1. double perovskite LiBa2ReO6 (Fm-3m, no. 225): HSE06 high-frequency relative permittivity 4.09, refractive index n 2.02, Δn 0.000, reflectivity below the band gap 0.115, electronic polarisability 16.2 Å³ per formula unit
2. PtAg3 (C2/m, no. 12): r2SCAN interband ε_2 at 3 eV 9.1, interband ε_2 at 5 eV 4.5
3. Ba3TiS5 (I4/mcm), S vacancy, site 4c at 0 0 0: r2SCAN+rVV10 with HSE06 band edges (remark: further charges may be stable) unpaired-electron count n_unp at a net charge of +2 0.00, unpaired-electron count n_unp at a net charge of +1 1, unpaired-electron count n_unp at a net charge of 0 0.00
4. MgFeIr4Ga2 (P4/mmm, no. 123): r2SCAN Fe 3d orbital occupancy per atom 6.4, iron 3d band centre (filled states only, Fermi level at zero) -4.04 eV, Ir 5d orbital occupancy per atom 8.2, iridium 5d band centre (filled states only, Fermi level at zero) -3.07 eV, Ga 4s orbital occupancy per atom 1.2, gallium 4s band centre (filled states only, Fermi level at zero) -8.02 eV
5. NaAgGa2Te4 (I-4, no. 82), (001) in-plane biaxial strain of -1.5%: HSE06 lowest zone-centre optic mode frequency (negative when imaginary) 28.28 cm⁻¹
6. CaTa2O3(PO4)2 (C2/c), at 300 K: r2SCAN median MFP of heat-carrying phonons 22 nm, median heat-carrier speed 2.8 km/s, median τ of heat-carrying phonons 8.6 ps
7. tantalum triselenide (10-1) [P2_1/m]/CaZn2As2(0001) [P-3m1]: r2SCAN+rVV10 with HSE06 band edges (remark: this method failed a lab check: a barrier's change between two metals on one substrate) n-type Schottky barrier height 1.34 eV, p-type Schottky barrier height -0.129 eV
8. Ca2VCl6 (C2/m, no. 12), scheme: MBD-FI, parts: layers: HSE06+MBD-FI (on r2SCAN+U+rVV10's structures) HSE06 exfoliation energy per unit area with many-body dispersion (MBD-FI) 8.7 meV Å⁻²
9. C10H12Cu2N10O2 (P2_1/c, no. 14): r2SCAN+rVV10 bulk modulus divided by modulus of rigidity 2.23, longitudinal sound velocity v_L 3.73 km/s, transverse sound velocity 1.97 km/s, v_m 2.21 km/s, Θ_D 307 K, minimum lattice thermal conductivity 0.93 W m-1 K-1
10. NpAgSb2 (P4/nmm, no. 129): r2SCAN Np 6d PDOS at E_F (states/eV/Np atom) 0.12, Np 5f PDOS at E_F (states/eV/Np atom) 0.20, Ag 4d PDOS at E_F (states/eV/Ag atom) 0.016, Sb 5s PDOS at E_F (states/eV/Sb atom) 0.015, Sb 5p PDOS at E_F (states/eV/Sb atom) 0.14
11. chalcopyrite AGSe (I-42d, no. 122): r2SCAN+SOC (remark: The undoped crystal's own electrons and holes change the coefficient by 10 μV/K or more up to 10¹⁸ per cm³ at 900 K, and the second set's often at heavier doping and lower temperature too. Those values hang on the gap, and on giving electrons and holes the same relaxation time. r2SCAN usually makes a gap too narrow. HSE06 gives these bands a gap of 1.41 eV) intrinsic a-axis thermopower at 600 K -534 uV/K, intrinsic a-axis thermopower at 900 K -363 uV/K, Seebeck coefficient along c at zero doping and T = 600 K -502 uV/K, Seebeck coefficient along c at zero doping and T = 900 K -368 uV/K
12. CaMg(AsO4)F (C2/c): r2SCAN shifted to the HSE06 gap n(589 nm) for E ⊥ bc 1.66, refractive index n in the crystallographic c direction at λ = 589 nm 1.69, refractive index n along [010] at λ = 589 nm 1.70 [measured: refractive index = 1.66 (tilasite, single crystal, at 589 nm, single listed index)]
13. Ca2Pt4GaGe3 (P-4m2, no. 115): r2SCAN product of resistivity and electron mean free path along the least favourable axis 44.5 ×10⁻¹⁶ Ω m²
14. LaY2Pt2 (P4/mbm): r2SCAN interband ε_2 at 3 eV 11, interband ε_2 at 5 eV 8.0
15. beta-gallium(II) sulfide (P6_3/mmc, no. 194), H interstitial defect (H_i): r2SCAN+rVV10 with HSE06 band edges transition level (+1/−1) above E_v 1.20 eV, transition level (+1/−1) below E_c 1.13 eV
16. RbLaF4 (Pnma, no. 62), T/K = 300: r2SCAN third-order force as a percentage of the second-order force for classical thermal displacements 20, four-phonon percentage of the total scattering rate of heat-carrying phonons 7, coherence contribution to lattice thermal conductivity in percent 15
17. C15H20N2O3 (Cc, no. 9): r2SCAN+rVV10 effective mass of holes in the b direction 13 m₀, hole eff. mass (5° from a) 42 m₀
18. Cu2Al (P-3m1): r2SCAN width of the hyperbolic region 0.00 eV, interband ε_2 averaged over 800–2500 nm 9.5
19. Cr3TeI6Br (P3m1, no. 156): r2SCAN+U+rVV10 site-resolved magnetic moment (Cr) 3.26 μ_B, site-resolved magnetic moment (Te) -0.36 μ_B
20. film of magnesium(0001) [P6_3/mmc] on cadmium sulfide (111)A [F-43m]: r2SCAN+rVV10 shortest interatomic distance across the interface 2.37 Å, interface dipole Δ -0.890 eV
21. Sr2IrCuC (P4/mmm, no. 123): r2SCAN electric field gradient V_zz at Sr -13.6 ×10²¹ V/m², (V_xx − V_yy)/V_zz at the Sr site 0.21, magnitude of the Sr quadrupole coupling constant 100 MHz, position of the highest-frequency peak in the strontium NQR spectrum 16.7 MHz, electric field gradient V_zz at C -5.77 ×10²¹ V/m², (V_xx − V_yy)/V_zz at the C site 0.00
22. Ba3Pt3Ga8 (Immm): r2SCAN interband ε_2 at 3 eV 14, interband ε_2 at 5 eV 6.2
23. amorphous Al39Hf37Nb24 oxide: r2SCAN+rVV10 (remark: a learned potential made the glass) constant-volume specific heat (harmonic approximation, 500 K) 0.489 J/(g K), constant-volume specific heat (harmonic approximation, 600 K) 0.510 J/(g K)
24. Nb5Ni (Cmmm, no. 65), P = 10 GPa: r2SCAN (remark: without LO-TO splitting) highest optical phonon frequency at Γ 271 cm⁻¹
25. Nb2Ni7 (C2/m, no. 12): BEEF-vdW (remark: doubtful: it includes the strain energy of another functional's geometry) formation energy per atom -0.2 eV atom⁻¹
26. m-zirconium dioxide, N-H pair (N_O–H_i): PBE0 (remark: N_O–H_i(+6) may not be converged; N_O–H_i(+5) may not be converged) transition level (+6/+5) above E_v 1.15 eV
27. VMoF6 (R-3, no. 148), T/K = 600: r2SCAN+U intragrain lattice thermal conductivity along a for a grain size of 100 nm 3.5 W m-1 K-1, lattice thermal conductivity along the b axis within a single 100 nm grain 3.5 W m-1 K-1, intragrain lattice thermal conductivity along c for a grain size of 100 nm 4.8 W m-1 K-1
28. Ge2SiC (Pmm2, no. 25): optPBE-vdW electronic density of states near the Fermi level (within about 0.2 eV) 0.234 states/eV per atom, average Fermi velocity 8.782 10⁵ m/s
29. TiTa3(PO4)6 (P1, no. 1): HSE06 theoretical bandgap 2.1 eV
30. Y2NiF8 (C2/m, no. 12), (110)-oriented surface, d_slab = 11.0 Å: r2SCAN+rVV10 surface electron affinity χ 2.2 eV
31. La2Ir4GaSn3 (P-4m2, no. 115): r2SCAN+SOC electronic density of states near the Fermi level (within about 0.2 eV) 0.586 states/eV per atom
32. Li2HfS3 (C2/c): r2SCAN hole effective mass at 5° from the c axis 0.37 m₀, effective mass of holes in the b direction 0.85 m₀, hole effective mass at 5° from the normal to the bc plane 1.2 m₀